crystal  space group  system  theory  remark  result
Sb2S3  P-1  P on S's site, site 2i at 0.28 0.43 0.61  r2SCAN+rVV10 with HSE06 band edges  -  zero phonon line (electron capture at charge 0) 1.46 eV; relaxation energy (electron capture at charge 0) 0.52 eV; mean phonon energy (electron capture at charge 0) 20 meV; classical barrier to nonradiative capture (electron capture at charge 0) 0.43 eV; emission peak if radiative (electron capture at charge 0) 0.94 eV; emission width at 300 K (electron capture at charge 0) 0.40 eV
Tb3CuSiSe7  P63  Cu on Tb's site  r2SCAN with HSE06 band edges  -  zero phonon line (electron capture at charge -1) 1.31 eV; relaxation energy (electron capture at charge -1) 0.29 eV; emission width at 300 K (electron capture at charge -1) 0.30 eV
Sr3SbBO3  P63/mmc  tellurium on the antimony site  r2SCAN with HSE06 band edges  -  zero phonon line (hole capture at charge 0) 2.65 eV; relaxation energy (hole capture at charge 0) 0.39 eV; mean phonon energy (hole capture at charge 0) 44 meV; lower bound on the Huang Rhys factor (hole capture at charge 0) 8.9; classical barrier to nonradiative capture (hole capture at charge 0) 3.23 eV; emission peak if radiative (hole capture at charge 0) 2.26 eV
Cu2CdSiS4  Pmn21  P on Si's site  r2SCAN with HSE06 band edges  further charges may be stable  zero phonon line (hole capture at charge -1) 1.65 eV; relaxation energy (hole capture at charge -1) 0.63 eV; mean phonon energy (hole capture at charge -1) 9 meV; lower bound on the Huang Rhys factor (hole capture at charge -1) 72.5; classical barrier to nonradiative capture (hole capture at charge -1) 0.41 eV; emission peak if radiative (hole capture at charge -1) 1.02 eV
BaAgSeF  P4/nmm  nitrogen on the selenium site  r2SCAN with HSE06 band edges  -  zero phonon line (hole capture at charge -1) 1.24 eV; relaxation energy (hole capture at charge -1) 0.70 eV; mean phonon energy (hole capture at charge -1) 9 meV; lower bound on the Huang Rhys factor (hole capture at charge -1) 76.3; classical barrier to nonradiative capture (hole capture at charge -1) 0.11 eV; emission peak if radiative (hole capture at charge -1) 0.54 eV
Zr3SiO8  I-42m  phosphorus on the silicon site  r2SCAN with HSE06 band edges  further charges may be stable  zero phonon line (hole capture at charge 0) 4.84 eV; relaxation energy (hole capture at charge 0) 0.77 eV; mean phonon energy (hole capture at charge 0) 80 meV; lower bound on the Huang Rhys factor (hole capture at charge 0) 9.6; classical barrier to nonradiative capture (hole capture at charge 0) 5.37 eV; emission peak if radiative (hole capture at charge 0) 4.07 eV
BaMgO2  Cmcm  antisite barium on the magnesium sublattice  r2SCAN with HSE06 band edges  -  zero phonon line (electron capture at charge +1) 3.45 eV; relaxation energy (electron capture at charge +1) 0.85 eV; mean phonon energy (electron capture at charge +1) 48 meV; lower bound on the Huang Rhys factor (electron capture at charge +1) 17.5; classical barrier to nonradiative capture (electron capture at charge +1) 2.00 eV; emission peak if radiative (electron capture at charge +1) 2.60 eV
AgCuS (silver copper sulfide)  Pnma  cobalt on the copper site  r2SCAN with HSE06 band edges  -  zero phonon line (electron capture at charge +1) 0.82 eV; relaxation energy (electron capture at charge +1) 0.23 eV; mean phonon energy (electron capture at charge +1) 10 meV; lower bound on the Huang Rhys factor (electron capture at charge +1) 23.7; classical barrier to nonradiative capture (electron capture at charge +1) 0.37 eV; emission peak if radiative (electron capture at charge +1) 0.58 eV